According to DFT-r2SCAN, TiAl2 (Cmmm) (+6.75% shear strain between [100] and [001]) (remark: without LO-TO splitting) has a highest Γ-point phonon frequency of 398 1/cm. According to DFT-r2SCAN, LuNiSi2 (Cmcm) has an unsigned quadrupole coupling constant (QCC) of Ni of 1.14 MHz and a highest Ni NQR frequency of 0.589 MHz. At the DFT-PBEsol level, NbMoS4 (niobium molybdenum sulfide) (P-3m1) shows a density of states N(E) averaged over approximately EF ± 0.4 eV of 0.369 states/eV per atom. At the r2SCAN + spin-orbit coupling level, electron transport in Sc2WO6 (scandium tungsten oxide) (P321) shows a 600 K Seebeck coefficient when doped to 1e+18 carriers per cubic centimeter of -674 uV/K, a 600 K Seebeck coefficient when doped to 1e+19 carriers per cubic centimeter of -476 uV/K, a 600 K Seebeck coefficient when doped to 1e+20 carriers per cubic centimeter of -279 uV/K and a 600 K Seebeck coefficient when doped to 1e+21 carriers per cubic centimeter of -101 uV/K. According to DFT-PBEsol, CoNiAu2Cu2In2 (Pmmm) (2 + 2 superlattice) (remark: not the ground state) has a ΔEf of -0.02 eV/atom. At the DFT-r2SCAN level, V6WGe (vanadium tungsten germanide) (Amm2) shows a small-sphere absorption in water over the 400–700 nm range of 10 μm²/μm³ and a small-sphere absorption in water over the 700–1350 nm range of 3.8 μm²/μm³. At the DFT-r2SCAN level, LaNi2Cu9 intermetallic (I41/amd) shows a plasma frequency ωp of 3.38 eV, a Fermi velocity vF (rms) of 3.45 ×10⁵ m/s, a λ × ρ0 of 16.0 ×10⁻¹⁶ Ω m², a lowest Drude plasma frequency of 3.30 eV, a maximum plasma energy ħω_p of 3.54 eV and a ρλ product along the best axis of 14.6 ×10⁻¹⁶ Ω m². According to DFT-r2SCAN, the (001) surface of Sc7Te (scandium telluride) (Cmcm) (top layer a half-occupied layer of ScTe, then Sc) has a specific surface energy of 1.10 J m⁻².